We ran r2SCAN, harmonic on Li2PtAl2 [R-3m] and found that its edge wavenumber ratio ν_high/ν_low for the first gap in the r2SCAN lattice vibration spectrum (1 in the absence of a gap) is 1.16, its zero-point energy EZP from r2SCAN phonons is 49.3 meV/atom and its r2SCAN vibrational entropy at 298 K is 120.5 J/(mol K).
When KI3 [Pnma] (element: K) is calculated with r2SCAN, harmonic, the edge wavenumber ratio ν_high/ν_low for the first gap in the r2SCAN lattice vibration spectrum (1 in the absence of a gap) is 1.07, the zero-point energy EZP from r2SCAN phonons is 12.3 meV/atom, the r2SCAN vibrational entropy at 298 K is 229.2 J/(mol K), the mean vibration frequency of potassium atoms with the r²SCAN meta-GGA is 67 cm-1, the ⟨F⟩_K (r²SCAN) is 11 N/m and the square root of the one-axis MSD of potassium atoms at 0 K calculated with the r²SCAN functional is 0.0855 Å.
We ran r2SCAN, harmonic on Fe2Rh3Si [P-3m1] and found that its edge wavenumber ratio ν_high/ν_low for the first gap in the r2SCAN lattice vibration spectrum (1 in the absence of a gap) is 1, its zero-point energy EZP from r2SCAN phonons is 36.1 meV/atom and its r2SCAN vibrational entropy at 298 K is 178.2 J/(mol K).
When In2Cr3O12 [Ia-3d] is calculated with r2SCAN, harmonic, the edge wavenumber ratio ν_high/ν_low for the first gap in the r2SCAN lattice vibration spectrum (1 in the absence of a gap) is 1.12, the zero-point energy EZP from r2SCAN phonons is 76.9 meV/atom and the r2SCAN vibrational entropy at 298 K is 343 J/(mol K).